Simulation summary

Compound & Symmetry & Method & Result \\
\hline
PtGe & P3m1 & PBEsol & cell volume (6 atoms) 110.5 Å³ \\
AgMn2InTe4 (silver manganese indium telluride) & I-42m & r²SCAN+rVV10 & volume of the conventional unit cell (Z = 2) 512.3 Å³ \\
La2Mn2O3Se2 & I4/mmm & PET-OMat-S (machine-learned potential) & cell volume 333.8 Å³; number of atoms in the cell 18 \\
NiNa2C2O6 & R-3 & PBE+U & cell volume V (hexagonal axes) 351.1 Å³; number of formula units Z 3 \\
Li3BiBrCl5 & P1 & PBEsol & unit cell volume (Z = 1) 220.2 Å³ \\
intermetallic TiTaMo2 & Imm2 & EAM (force field) & cell volume (8 atoms) 132.6 Å³ \\
intermetallic VOs2Al & Fm-3m & PBEsol & unit cell volume (16 atoms) 214.0 Å³ \\
GeSSe & P3m1 & PBE+D3(BJ) & cell volume 124.7 Å³; number of formula units Z 2; volume per atom 20.79 Å³ \\